Calculated properties

At the PET-OMat-S (machine-learned potential) level, Mo$_{3}$Pd [Pm$\bar{3}$n, #223] shows a unit cell volume of 124.4 Å³ and a number of atoms in the cell of 8.